First-principles data

When Ga₂ZnGeN₄ in I4̄2m, tetragonal (temperature: 600, bands: hse06, doping: 19) is calculated with Boltzmann transport with scattering in proportion to the density of states (r2SCAN's bands fitted to HSE06's, with spin-orbit coupling), the Seebeck coefficient at 600 K and an electron concentration of 10¹⁹ cm⁻³ (scattering rate proportional to the DOS) is -147 μV/K and the Seebeck coefficient at 600 K and a hole concentration of 10¹⁹ cm⁻³ (scattering rate proportional to the DOS) is 407 μV/K.